DFT results

tetragonal TaV2O6 (P42/mnm) by r2SCAN -> distance to the convex hull 8 meV/atom, cohesive energy per atom 6.65 eV per atom, density of states at the Fermi level 0.33 per eV per atom, unrenormalized Sommerfeld coefficient γ0 7.02 mJ/(mol K²), calculated density 6.64 g/cm^3, formation energy with SOC -2.833 eV per atom
Sr8ON3 (P63mc) by r²SCAN+rVV10 -> distance to the convex hull 102 meV/atom, cohesive energy per atom 3.68 eV per atom, density of states at the Fermi level 0.37 per eV per atom, unrenormalized Sommerfeld coefficient γ0 10.3 mJ/(mol K²), calculated density 3.84 g/cm^3
orthorhombic ZnRuGa (Pmmm), on the lattice of MgRuGa by PBEsol+DMFT -> Sommerfeld coefficient γ 4.371 mJ/(mol K²)
Co2C (Pnnm) by PBEsol+DMFT -> Sommerfeld coefficient γ 9.243 mJ/(mol K²)
monoclinic Sc5TaN6 (C2/m) by r2SCAN -> distance to the convex hull 0.0 meV/atom, cohesive energy per atom 6.81 eV per atom, density of states at the Fermi level 0.19 per eV per atom, unrenormalized Sommerfeld coefficient γ0 5.5 mJ/(mol K²), calculated density 6.10 g/cm^3, formation energy with SOC -2.076 eV per atom
monoclinic Er3NiSi3 (C2/m) by r2SCAN -> distance to the convex hull 7 meV/atom, density of states at the Fermi level 0.54 per eV per atom, unrenormalized Sommerfeld coefficient γ0 8.96 mJ/(mol K²), calculated density 8.06 g/cm^3
RhRu (Pm-3m), on the lattice of RhAl by PBEsol+DMFT -> Sommerfeld coefficient γ 14.152 mJ/(mol K²)
tetragonal La4ZrSn3 (I4/mcm) by r2SCAN -> distance to the convex hull 4 meV/atom, cohesive energy per atom 4.71 eV per atom, density of states at the Fermi level 0.65 per eV per atom, unrenormalized Sommerfeld coefficient γ0 12.32 mJ/(mol K²), calculated density 6.88 g/cm^3, formation energy with SOC -0.812 eV per atom
monoclinic SrMg3Pd (P21/m) by r2SCAN -> distance to the convex hull 57 meV/atom, cohesive energy per atom 2.52 eV per atom, density of states at the Fermi level 0.45 per eV per atom, unrenormalized Sommerfeld coefficient γ0 5.30 mJ/(mol K²), calculated density 3.56 g/cm^3
monoclinic Cs2AcPaS4 (P2/m) by r²SCAN+rVV10 -> distance to the convex hull 48 meV/atom, cohesive energy per atom 4.99 eV per atom, density of states at the Fermi level 0.51 per eV per atom, unrenormalized Sommerfeld coefficient γ0 9.68 mJ/(mol K²), calculated density 5.53 g/cm^3, formation energy with SOC -1.916 eV per atom
tetragonal ZrSiS (P4/nmm) by r2SCAN -> distance to the convex hull 0.0 meV/atom, cohesive energy per atom 5.79 eV per atom, density of states at the Fermi level 0.12 per eV per atom, unrenormalized Sommerfeld coefficient γ0 0.84 mJ/(mol K²), calculated density 4.90 g/cm^3 [experiment: density 4.91 g/cm³ (tetragonal, directly measured density)]
B2 ScRu (Pm-3m) by PBEsol+DMFT -> Sommerfeld coefficient γ 4.150 mJ/(mol K²)
Mg4NiPtS8 (C2/m), +1.6% uniaxial strain along [100], other dimensions held by PBEsol+DMFT -> Sommerfeld coefficient γ 9.51 mJ/(mol K²)
Sc2V3Si4 (P41212) by r2SCAN -> distance to the convex hull 0.0 meV/atom, cohesive energy per atom 5.31 eV per atom, density of states at the Fermi level 0.42 per eV per atom, unrenormalized Sommerfeld coefficient γ0 9.00 mJ/(mol K²), calculated density 4.42 g/cm^3
tetragonal ScInN2 (I41/amd) by PET-OMAD-S (machine-learned potential) -> lowest q = 0 optical phonon frequency ν_opt (minus sign if imaginary) 144.2 cm⁻¹, average linear CTE at 300 K 9.624 ×10⁻⁶ K⁻¹, α⊥c(300 K) 9.146 ×10⁻⁶ K⁻¹, c-axis coefficient of thermal expansion (CTE) at 300 K 10.58 ×10⁻⁶ K⁻¹, Grüneisen γ(300 K) 1.825, Cp at 300 K 82.36 J/(mol K)
tetragonal ZrRh2IrB (P4/mmm) by r2SCAN -> distance to the convex hull 81 meV/atom, cohesive energy per atom 6.74 eV per atom, density of states at the Fermi level 0.03 per eV per atom, unrenormalized Sommerfeld coefficient γ0 0.35 mJ/(mol K²), calculated density 11.84 g/cm^3, formation energy with SOC -0.751 eV per atom
tetragonal La4ThP5 (I4/m) by r²SCAN+rVV10 -> distance to the convex hull 3 meV/atom, cohesive energy per atom 5.93 eV per atom, density of states at the Fermi level 0.22 per eV per atom, unrenormalized Sommerfeld coefficient γ0 5.3 mJ/(mol K²), calculated density 5.79 g/cm^3, formation energy with SOC -1.830 eV per atom
tetragonal La5Au2Zn (I4/mcm) by r2SCAN -> distance to the convex hull 44 meV/atom, cohesive energy per atom 4.01 eV per atom, density of states at the Fermi level 0.99 per eV per atom, unrenormalized Sommerfeld coefficient γ0 18.72 mJ/(mol K²), calculated density 8.13 g/cm^3, formation energy with SOC -0.531 eV per atom
orthorhombic Fr2KU2Si4O14 (Cmmm) by r²SCAN+U -> distance to the convex hull 0.0 meV/atom, density of states at the Fermi level 0.05 per eV per atom, unrenormalized Sommerfeld coefficient γ0 2.8 mJ/(mol K²), calculated density 5.62 g/cm^3, density of states at the Fermi level with spin-orbit coupling 0.06 per eV per atom
hexagonal Hf4InC2As (P-6m2) by r2SCAN -> distance to the convex hull 42 meV/atom, cohesive energy per atom 6.69 eV per atom, density of states at the Fermi level 0.37 per eV per atom, unrenormalized Sommerfeld coefficient γ0 6.88 mJ/(mol K²), calculated density 11.51 g/cm^3, formation energy with SOC -0.948 eV per atom
tetragonal Ni4Cu3Si (I4/mmm) by r2SCAN -> distance to the convex hull 53 meV/atom, cohesive energy per atom 4.54 eV per atom, density of states at the Fermi level 0.39 per eV per atom, unrenormalized Sommerfeld coefficient γ0 7.36 mJ/(mol K²), calculated density 8.72 g/cm^3
orthorhombic IrSi by r²SCAN, harmonic -> ratio of the frequencies just above and just below the lowest phonon gap in r2SCAN (1 for a gapless spectrum) 1.29, zero-point energy (ZPE) calculated with r2SCAN 44.0 meV/atom, r2SCAN vibrational entropy at 298 K 55.4 J/(mol K)
TiS (P63/mmc) by PBEsol+DMFT -> Sommerfeld coefficient γ 4.746 mJ/(mol K²)
tetragonal YFe2Ge2 (I4/mmm), double counting: fixed, bands: pbesol, kelvin: 600 by PBEsol+DMFT at 600 K with a fixed double counting, paramagnetic -> paramagnetic DMFT band gap 0.0 eV, DMFT mass renormalization 3.38, electronic specific heat coefficient γ per formula unit from dynamical mean-field theory 57.7 mJ/(mol K²), largest PM-state long-lived site magnetic moment along one axis calculated with DMFT 1.59 μB, largest single-axis instantaneous local moment from dynamical mean-field theory 2.24 μB [experiment: YFe2Ge2 (ThCr2Si2 type, I4/mmm): band gap 0 eV (a metal, no gap), Sommerfeld coefficient 100 mJ/(mol K²) (heat capacity)]
Hf2AuZn (P4/mmm) by r2SCAN -> distance to the convex hull 103 meV/atom, cohesive energy per atom 4.73 eV per atom, density of states at the Fermi level 0.60 per eV per atom, unrenormalized Sommerfeld coefficient γ0 5.68 mJ/(mol K²), calculated density 13.85 g/cm^3, formation energy with SOC -0.351 eV per atom
Sr2Mg5Al5 (Pmmm) by r2SCAN -> distance to the convex hull 52 meV/atom, cohesive energy per atom 2.63 eV per atom, density of states at the Fermi level 0.39 per eV per atom, unrenormalized Sommerfeld coefficient γ0 11.0 mJ/(mol K²), calculated density 2.55 g/cm^3
tetragonal WRh2Al (P4/mmm) by PBEsol+DMFT (remark: doubtful: differences from other cells or methods may come from unequal k-meshes, smearings or other settings) -> Sommerfeld coefficient γ 2.564 mJ/(mol K²)
monoclinic Fe3Co3Pt2 (P21/m), 2 + 2 superlattice by PBEsol+DMFT -> Sommerfeld coefficient γ 129.92 mJ/(mol K²)
orthorhombic MgMoTeO6 (P21212) by r²SCAN+rVV10 -> S_vib at 50 K 13.5 J/(mol K), S_vib at 100 K 47.7 J/(mol K), S_vib at 200 K 119.7 J/(mol K), S_vib at 298 K 180.9 J/(mol K), S_vib at 600 K 312.3 J/(mol K), S_vib at 1000 K 420.3 J/(mol K)
monoclinic SrGaTaO5 (C2/c) by r²SCAN, harmonic, at constant volume -> harmonic phonon specific heat Cph at 298 K using the r2SCAN functional 153.6 J/(mol K)
tetragonal PdAgZn2 (P4/mmm) by r2SCAN -> distance to the convex hull 33 meV/atom, cohesive energy per atom 2.78 eV per atom, density of states at the Fermi level 0.30 per eV per atom, unrenormalized Sommerfeld coefficient γ0 2.80 mJ/(mol K²), calculated density 9.71 g/cm^3
tetragonal ZrVGe (P4/nmm) by r2SCAN -> distance to the convex hull 0.0 meV/atom, cohesive energy per atom 5.50 eV per atom, density of states at the Fermi level 0.43 per eV per atom, unrenormalized Sommerfeld coefficient γ0 3.06 mJ/(mol K²), calculated density 7.00 g/cm^3